{"compound": "CuMgInTe₃", "space_group": "Cm, monoclinic", "system": "Cu-site Zn", "method": "hybrid DFT (HSE06)", "transition level ε(+/0) measured from the VBM [eV]": 1.40, "donor ionization energy (+/0) [eV]": 0.02}